First-principles data

PBEsol run on Sr4TeO3 (space group Pm-3m) finished: density = 4.703 g/cm³, mean distance to the nearest neighbour = 2.853 Å, lattice constant a = 5.706 Å, mean distance from O to its 6 nearest neighbours = 2.853 Å, mean distance from Te to its 6 nearest neighbours = 2.853 Å